[r2SCAN] Ti2SbP in R3m: Vzz(Sb) = -5.04 ×10²¹ V/m², EFG asymmetry parameter η at the Sb site = 0.00, magnitude of CQ(Sb) = 66.2 MHz, highest-frequency Sb NQR line = 19.9 MHz, Vzz(P) = 1.35 ×10²¹ V/m², EFG asymmetry parameter η at the P site = 0.00
[r2SCAN] Ni6ZnAl3 in P2_1/m: density of states at the Fermi level = 0.45 per eV per atom
[r2SCAN] LaNi3Ir2 in Cmmm: ratio of absorption cross-section to particle volume for a small sphere suspended in water at wavelengths of 400 to 700 nm = 13 μm²/μm³, ratio of absorption cross-section to particle volume for a small sphere suspended in water at wavelengths of 700 to 1350 nm = 3.4 μm²/μm³
[sX-LDA] ScRhZn4 in F-43m: calculated minimum direct band gap = 0.641 eV
[r2SCAN+U] ZrTiF6 in R-3m: constant-volume specific heat (Cv, 298 K) = 0.671 J/(g K)
[HSE06] a-Al2HfO5, interstitial carbon (C_{i}), mean over sites (remark: this method failed its lab check; a learned potential made the glass): (4-/-) thermodynamic transition level above the valence band edge = 4.02 eV, (4-/-) thermodynamic transition level below the conduction band edge = 1.71 eV, (2-/2+) thermodynamic transition level above the valence band edge = 3.67 eV, (2-/2+) thermodynamic transition level below the conduction band edge = 2.06 eV
[r2SCAN] La5V3O7Se6 in Pmmn: calculated band gap in the semiconducting spin channel = 1.42 eV
[PBEsol] Sc4AgZn5 in P4/mmm: mean atomic volume = 17 Å^3/atom
[HSE06 + spin-orbit coupling] Ba3SrCa2W2O12 in P1, holes: (PF/τ)_max (300 K) = 17 ×10¹⁰ W/(m K² s), (PF/τ)_max (600 K) = 20 ×10¹⁰ W/(m K² s), (PF/τ)_max (900 K) = 21 ×10¹⁰ W/(m K² s)
[r2SCAN] TaCu4Zn5 in P4/mmm: imaginary part of the interband dielectric function at 3 eV = 11, imaginary part of the interband dielectric function at 5 eV = 7.1
[r2SCAN] Y3IrPt2Sn3 in P-62m: color coordinate L* = 74, colour parameter a* = 1, CIE b* = 3, chroma (C*ab) = 3
[r2SCAN with HSE06 band edges] ordered Cd0.8Zn0.2S in R3m, sulfur self-interstitial (S_{i}): (+/2+) thermodynamic transition level above the valence band edge = 0.10 eV, (+/2+) thermodynamic transition level below the conduction band edge = 2.10 eV, (0/+) thermodynamic transition level above the valence band edge = 0.59 eV, donor ionization energy (0/+) = 1.61 eV
[r2SCAN+U] AgFe2Mo3O12 in P-1: compression modulus = 51 GPa
[MACE-MPA-0 (machine-learned potential)] HgZnSeS in Cc, +1.2% uniaxial strain along [010]: lowest zone-centre optic mode frequency (negative when imaginary) = 34.58 cm-1
[r2SCAN] NaYbP2O7 in P2_1/c: mean Bader basin volume V_Bader of Na = 8.9 Å3, mean Bader basin volume V_Bader of Yb = 12.5 Å3, mean Bader basin volume V_Bader of P = 2.8 Å3, mean Bader basin volume V_Bader of O = 16.7 Å3
[r2SCAN] CaYNi4Sn2 in P-6m2: Vzz(Ca) = -2.87 ×10²¹ V/m², EFG asymmetry parameter η at the Ca site = 0.00, magnitude of CQ(Ca) = 2.83 MHz, highest-frequency Ca NQR line = 0.607 MHz, Vzz(Y) = -6.14 ×10²¹ V/m², EFG asymmetry parameter η at the Y site = 0.00